Calculated properties

formula; space group; functional; result
ZrCu2Zn; Fm-3m; vdW-DF-C09; cell volume V (16 atoms) 226.2 Å³
MnPd8; P-1; DFT-r2SCAN; "unit cell volume 134.5 Å³; number of atoms in the cell 9"
MoTiS4; P-3m1; DFT (LDA); volume of the conventional unit cell (12 atoms) 208.1 Å³
CeCoIrB2C; F222; DFT-r2SCAN; cell volume V (Z = 4) 283.5 Å³
rocksalt lithium chloride; -; DFT-PBEsol; "unit-cell volume 129.8 Å³; number of formula units Z 4; volume per atom 16.23 Å³"
PbZrO3; P4mm; DFT-PBEsol; cell volume V (5 atoms) 72.11 Å³
Tl3AsSeS2; Cm; PET-OMAD-S (machine-learned potential); "unit cell volume 370.5 Å³; number of formula units Z 2"
TiMo; C2/m; DFT (LDA); "conventional cell volume 181.9 Å³; number of atoms in the cell 12"
BaAl2O(BO3)2; R32; DFT-r2SCAN; "volume of the unit cell (hexagonal axes, Z = 3) 535.7 Å³; volume per atom 14.88 Å³"
TaSiAs; P4/nmm; r2SCAN+rVV10; conventional cell volume (6 atoms) 95.76 Å³
NiSO4; Cmcm; PBE+U; volume of the conventional unit cell (24 atoms) 272.6 Å³
ditellurium bromide (Te2Br); P-1; rev-vdW-DF2; cell volume (Z = 2) 209.6 Å³
gallium (Ga); R-3m; MACE-MPA-0 (machine-learned potential); "unit cell volume (hexagonal axes) 834.6 Å³; number of atoms in the cell 36"
Sr2PI; P-3m1; DFT-r2SCAN; "conventional cell volume (Z = 1) 141.8 Å³; volume per atom 35.45 Å³"
MgTl2SiSe4; I-42m; PET-OMat-S (machine-learned potential); "unit cell volume 445.1 Å³; number of formula units Z 2; volume per atom 27.82 Å³"
HfTaGe; P4/nmm; HISS; unit-cell volume (Z = 2) 108.7 Å³
V2HF3; Amm2; DFT-r2SCAN; "volume of the unit cell 135.2 Å³; number of formula units Z 2; volume per atom 11.27 Å³"
HgMnCl4; R-3m; r2SCAN+rVV10; "cell volume (hexagonal axes) 432.2 Å³; number of atoms in the cell 18"
AgPd2Sn; R3m; DFT-PBEsol; cell volume (hexagonal axes, 24 atoms) 394.4 Å³
LaAlN2; C2/c; DFT-HSE06; "volume of the conventional unit cell 697.0 Å³; number of formula units Z 12"
LaCoC; Cmcm; r2SCAN+rVV10; "unit cell volume 214.4 Å³; number of formula units Z 4"
GaAl2P3; P3m1; AM05; unit cell volume (6 atoms) 122.4 Å³
indium monoselenide (InSe); I4/mcm; PET-OMAD-S (machine-learned potential); conventional cell volume (16 atoms) 422.7 Å³
Si7C; Amm2; vdW-DF-cx; cell volume (16 atoms) 283.8 Å³